Computed values

compound; symmetry; method; result
Ba2 Ge1 Hf1 O6; No. 123; LDA; cell volume V (Z = 1) 127.9 Å³
AcAg2Cd8Tl; I41/amd; r2SCAN; "cell volume V (Z = 4) 1090 Å³; volume per atom 22.70 Å³"
Mg1 Pb1 Sn1 Te3; No. 44; AM05; "cell volume V 371.5 Å³; number of atoms in the cell 12"
Al2 Cr1 Se4; No. 12; r²SCAN+rVV10; cell volume V (14 atoms) 327.3 Å³
Be1 Se1 Te3 Zn3; No. 8; HSE06; "cell volume V (Z = 2) 412.7 Å³; volume per atom 25.80 Å³"
Ga3 In1 N4; No. 25; PBEsol; "cell volume V 98.45 Å³; number of formula units Z 1"
Ca2NH; R-3m; r²SCAN+rVV10; "cell volume V (hexagonal axes) 189.2 Å³; number of formula units Z 3"
N2 S1 Y2 Zn1; No. 166; r2SCAN; "cell volume V (hexagonal axes, 18 atoms) 326.7 Å³; volume per atom 18.15 Å³"